Simulation summary

compound & space group & method & remark & product of resistivity and electron mean free path along the c direction [10⁻¹⁶ Ω m²] \\
\hline
CaAuPtGe2 & I-4m2 & r2SCAN meta-GGA & - & 12.70 \\
LaInAl3 & I4mm & DFT (PBEsol) & - & 11.23 \\
SrPt3P & P4mm & r2SCAN meta-GGA & - & 10.29 \\
AuAgIn & P4/nmm & r2SCAN meta-GGA & - & 13.90 \\
BaPdP & P63/mmc & DFT (PBEsol) & doubtful & 72.40 \\